DFT results

Task: estimate the r2SCAN result for BiIrO4 [P21/c] (remark: the magnetic order is undecided).
Answer: highest magnetic moment on any atom 0.41 Bohr magnetons, volume magnetization μ0M 0.00 T, absolute spin polarisation at the Fermi level 0.00 % and energy change from FM to the most stable non-FM ordering -4 meV per magnetic atom

Task: estimate the HSE03 result for the Zr2Ag3 (110) surface [I4/mmm] (d_slab = 9.5 Å).
Answer: calculated E_gap 0.00 eV

Task: estimate the r²SCAN+rVV10 result for Ra3CeSe7 [Imm2].
Answer: energy above the convex hull 8 meV/atom, cohesion energy 4.36 eV atom⁻¹, density 6.33 g/cc and formation energy E_f calculated with spin–orbit coupling (SOC) -1.788 eV atom⁻¹

Q: What does SCAN+rVV10 give for BaLiP [P63/mmc]?
A: The calculated direct gap Eg,dir is 1.361 eV.

Q: What does r2SCAN give for TlWAsO6 [Ima2]?
A: The electron effective mass along [010] is 0.84 m₀, the electron effective mass me* along the a direction is 1.7 m₀ and the me* along c is 2.1 m₀.

Q: What does r²SCAN+rVV10 with HSE06 band edges give for an O dopant on a Br site (OBr) in CsNb4Br11 [Pmma] (Wyckoff position 4j (0.09, 0.5, 0.22))?
A: The number of unpaired electrons (q = +1) is 0.00 and the number of unpaired electrons (q = 0) is 1.

Q: What does r2SCAN give for Mg2In3Ga [Pmm2]?
A: The Fermi-level DOS projected onto In 5s orbitals (per eV per In atom) is 0.081, the Fermi-level DOS projected onto In 5p orbitals (per eV per In atom) is 0.47, the Fermi-level DOS projected onto Ga 4s orbitals (per eV per Ga atom) is 0.078 and the Fermi-level DOS projected onto Ga 4p orbitals (per eV per Ga atom) is 0.47.

Task: estimate the r2SCAN result for Cd3Y2O6 [R3m].
Answer: effective mass of electrons 0.29 m₀

Task: estimate the PBEsol result for LaNiGe3 [I4mm].
Answer: V/N 18.3 A^3/atom

Task: estimate the r2SCAN result for Ta3FeRu2 [Cmmm].
Answer: Fermi-level DOS projected onto Ta 5d orbitals (per eV per Ta atom) 0.42, Fermi-level DOS projected onto Fe 3d orbitals (per eV per Fe atom) 0.24 and Fermi-level DOS projected onto Ru 4d orbitals (per eV per Ru atom) 0.33

Q: What does r²SCAN + spin-orbit coupling give for Y2S3 [Pnma] (remark: The undoped crystal's own electrons and holes change the coefficient by 10 μV/K or more up to 10¹⁸ per cm³ at 900 K, and the second set's often at heavier doping and lower temperature too. Those values hang on the gap, and on giving electrons and holes the same relaxation time. r2SCAN usually makes a gap too narrow. HSE06 gives these bands a gap of 1.44 eV)?
A: The intrinsic a-axis conductivity normalised by the relaxation time τ at 600 K is 0.00023 ×10¹⁸ per Ω m s, the intrinsic a-axis conductivity normalised by the relaxation time τ at 900 K is 0.010 ×10¹⁸ per Ω m s, the σbb/τ at zero doping and T = 600 K is 0.00028 ×10¹⁸ per Ω m s, the σbb/τ at zero doping and T = 900 K is 0.014 ×10¹⁸ per Ω m s, the c-axis electrical conductivity per relaxation time σ/τ of the undoped material at 600 K is 0.00030 ×10¹⁸ per Ω m s and the c-axis electrical conductivity per relaxation time σ/τ of the undoped material at 900 K is 0.013 ×10¹⁸ per Ω m s.

Q: What does r2SCAN give for Sr2CdNpO6 [P21/c]?
A: The electron effective mass along [010] is 6.8 m₀, the electron effective mass me* at 3° from a is 7.1 m₀ and the effective mass of electrons at an angle of 3° to the normal of the ab plane is 13 m₀.

Q: What does HSE06 + spin-orbit coupling give for free holes in Ag5ScF8 [C2] (remark: The holes are so heavy that they may hop rather than move in bands, which the calculation assumes)?
A: The Seebeck coefficient S at T = 300 K and doping concentration 1e+18 cm⁻³ is 751 μV K⁻¹, the Seebeck coefficient S at T = 300 K and doping concentration 1e+19 cm⁻³ is 552 μV K⁻¹, the Seebeck coefficient S at T = 300 K and doping concentration 1e+20 cm⁻³ is 355 μV K⁻¹ and the Seebeck coefficient S at T = 300 K and doping concentration 1e+21 cm⁻³ is 161 μV K⁻¹.

Task: estimate the HSE06+D3 result for S [P3221] (+1% axial strain in the [0001] direction).
Answer: avg. transverse strain εT -0.207 %

Task: estimate the r²SCAN+U result for KCr(SO4)2 [P-3] (at 300 K).
Answer: 3rd-order/2nd-order force ratio in percent for thermal displacements with classical statistics 13

Task: estimate the r2SCAN result for the (201) face of lautite (CuAsS) (Cu termination above As).
Answer: E_surf 0.46 J m⁻²

Task: estimate the r2SCAN result for Y3IrPd2Sn3 [P-62m].
Answer: electric field gradient Vzz at Sn 7.17 ×10²¹ V/m² and η of the EFG at Sn 0.07

Q: What does PBEsol give for BaTa2O6 [P4/mmm]?
A: The elastic constant C33 is 391.4 GPa, the elastic constant C44 is 58.87 GPa, the ν_VRH is 0.299, the longitudinal acoustic velocity (polycrystalline average) is 6.596 km s⁻¹, the transverse wave speed cT in a polycrystalline solid is 3.530 km s⁻¹ and the Debye temperature from elastic constants is 486.2 K.

Q: What does r²SCAN+rVV10 give for CsAuCl4 [C2/c]?
A: The shear modulus μ is 3.6 GPa, the Young's modulus E is 9.8 GPa, the negative ratio of transverse to axial strain is 0.38, the density is 4.34 g/cc, the bulk modulus is 12.8 GPa and the universal elastic anisotropy index is 9.4.
When it is measured, the density is 4.118 g/cm³ (monoclinic).

Task: estimate the r2SCAN result for Ca2BiIrO8 [Cmmm].
Answer: electron effective mass along [010] 2.3 m₀, electron effective mass me* along the a direction 2.6 m₀ and me* along c 4.1 m₀

Task: estimate the HSE06 + spin-orbit coupling result for the InxGa1−xAs (x = 0.375)/AlAs1−xSbx (x = 0.5) heterojunction, pseudomorphic on InP(001).
Answer: ΔEc (AlAs0.5Sb0.5 relative to In0.375Ga0.625As) 0.877 eV, ΔEv (In0.375Ga0.625As relative to AlAs0.5Sb0.5) 0.088 eV, calculated bandgap of In0.375Ga0.625As 0.602 eV and calculated bandgap of AlAs0.5Sb0.5 1.566 eV

Q: What does r²SCAN + spin-orbit coupling give for CB electrons in CsSrCl3 [P4/mbm]?
A: The peak thermoelectric power factor per relaxation time at 300 K is 2.9 ×10¹⁰ W/(m K² s), the peak thermoelectric power factor per relaxation time at 600 K is 12 ×10¹⁰ W/(m K² s) and the peak thermoelectric power factor per relaxation time at 900 K is 25 ×10¹⁰ W/(m K² s).

Q: What does r2SCAN give for LaAu11Sn [C2/m]?
A: The average Bader volume per La atom is 21.6 Å³, the average Bader volume per Au atom is 19.9 Å³ and the average Bader volume per Sn atom is 16.6 Å³.

Q: What does r2SCAN give for MgH4O2Br2 [C2/m] (lattice parameters set to MgH4O2I2 values)?
A: The lowest zone-centre optic mode frequency (negative when imaginary) is 13.49 cm-1, the relative permittivity εr (electronic contribution, averaged over directions) is 2.292 and the zero-frequency electronic refractive index (directional average) is 1.514.

Task: estimate the PET-OMat-S (machine-learned potential) result for TiTaNbAl5 [P4/mmm].
Answer: V/N 16.4 A^3/atom

Task: estimate the r2SCAN result for the Li2LaGaS4 (001) surface [I-42m].
Answer: E_surf 0.64 J m⁻²

Task: estimate the r2SCAN result for Sc6RhBi2 [P-62m].
Answer: volume-normalised absorption cross-section of a small spherical particle in water over 400–700 nm 14 μm²/μm³ and volume-normalised absorption cross-section of a small spherical particle in water over 700–1350 nm 6.8 μm²/μm³

Q: What does r2SCAN give for Zr2Mn4Ga3C3 [C2/c]?
A: The largest local spin moment inside an integration sphere is 2.39 Bohr magnetons and the energy change from the most favourable altermagnetic order to the most favourable competing order is -0.5 meV per magnetic atom.

Q: What does r²SCAN+U give for CeZnB5O10 [P21/c]?
A: The volume magnetization μ0M is 0.074 T.

Q: What does HSE06+D3 give for GdAgGe [P-62m] (remark: in its own antiferromagnetic order)?
A: The magnetization M is 0.00 μB/atom.

Task: estimate the r2SCAN result for the cubic SrVO3 (211) surface [Pm-3m] (half a layer of O termination above SrVO).
Answer: work function Φ 3.89 eV

Q: What does HSE06 give for a P–vacancy defect pair (PIn–VIn) in zinc-blende InP (remark: P_In–v_In can rearrange into a lower defect; shallow levels aren't counted)?
A: The most negative thermodynamically stable charge state is -1 e.